K2Pt2V2OS7 in Pmn21, orthorhombic | r²SCAN+rVV10 | unit cell volume (Z = 2) 678.7 Å³
TiPtCu2 in P21/m, monoclinic | PET-OMat-S (machine-learned potential) | unit cell volume (8 atoms) 110.9 Å³